Formula  Symmetry  Functional  Result
AlMnBi2O6  I4/m  LDA  cell volume (20 atoms) 216.9 Å³; volume per atom 10.84 Å³
ZrCaP2  R-3m  GAM  cell volume (hexagonal axes, Z = 3) 252.5 Å³
BaAg2TiSe4  Pma2  r²SCAN  cell volume (Z = 2) 486.4 Å³; volume per atom 30.40 Å³
ordered Mg0.25Cd0.75S  I-42m  HSEsol  cell volume (16 atoms) 383.8 Å³
K4H3F  Pm-3m  PET-OMAD-S (machine-learned potential)  cell volume (8 atoms) 167.0 Å³; volume per atom 20.87 Å³
SiBOF5  P21/m  r2SCAN+rVV10  cell volume 205.0 Å³; number of atoms in the cell 16
Co2Fe2MnSc  Imm2  r2SCAN+rVV10  cell volume 159.4 Å³; number of atoms in the cell 12
NiCu2Al5  Pmm2  GGA-PBE  cell volume 113.2 Å³; number of atoms in the cell 8
WVNaO6  R3  r²SCAN  cell volume (hexagonal axes) 322.9 Å³; number of formula units Z 3
Cd(IO3)2 (cadmium iodate)  Cmc21  r2SCAN+rVV10  cell volume 528.8 Å³; number of formula units Z 4
Bi2Ba4O  I4/mmm  r2SCAN+rVV10  cell volume (Z = 2) 516.1 Å³
Ga2HgSc3  P4/mmm  GAM  cell volume (6 atoms) 121.1 Å³
Ni3CuBe4  Im-3m  r²SCAN  cell volume (16 atoms) 142.4 Å³
KPaF6  R-3  r²SCAN  cell volume (hexagonal axes, Z = 3) 381.8 Å³; volume per atom 15.91 Å³
In2Zn3Au10Hf5  I4/mmm  r²SCAN  cell volume 724.4 Å³; number of atoms in the cell 40
SnLuLi  F-43m  r²SCAN  cell volume (Z = 4) 326.5 Å³
Ba2HfPbO6  P4/mmm  GGA-PBEsol  cell volume 149.6 Å³; number of formula units Z 1
Ag3Cs3Sb2  R-3m  HSE  cell volume (hexagonal axes) 929.3 Å³; number of atoms in the cell 24
ordered Sr0.5Ca1.5Si  Pmc21  PET-OMat-S+D3(BJ) (machine-learned potential)  cell volume 332.9 Å³; number of atoms in the cell 12
Y2MnAsO8  I-4m2  HSE  cell volume (24 atoms) 313.1 Å³
Sr2Si3O8  P21/c  HSE  cell volume (Z = 4) 743.1 Å³; volume per atom 14.29 Å³
Cd2Ge3O8  C2/m  r²SCAN  cell volume 295.4 Å³; number of formula units Z 2
Fe8GeSi3O16  P-4m2  r2SCAN+U  cell volume 285.6 Å³; number of formula units Z 1; volume per atom 10.20 Å³
Mg3BeTe4  P-43m  r2SCAN0  cell volume 242.4 Å³; number of formula units Z 1
ordered Cs0.5Rb0.5AsF4  C2  SevenNet-l3i5+D3(BJ) (machine-learned potential)  cell volume 485.0 Å³; number of atoms in the cell 24
OsCuBa2O6  I4/mmm  r²SCAN  cell volume (Z = 2) 266.8 Å³; volume per atom 13.34 Å³
Al4PAs3  Cm  MACE-MPA-0 (machine-learned potential)  cell volume 362.6 Å³; number of formula units Z 2
AuCuRb2O4  Amm2  HSE  cell volume (16 atoms) 336.1 Å³
LaNiCu2  R3m  HSE  cell volume (hexagonal axes, Z = 3) 219.5 Å³
Mg17Ba2  R-3m  r²SCAN  cell volume (hexagonal axes) 1517 Å³; number of formula units Z 3; volume per atom 26.62 Å³
In3B5N8  Pmm2  rev-vdW-DF2  cell volume 185.3 Å³; number of formula units Z 1; volume per atom 11.58 Å³
OsScNaH6  F-43m  PET-MAD-S 1.6 (machine-learned potential)  cell volume 312.4 Å³; number of atoms in the cell 36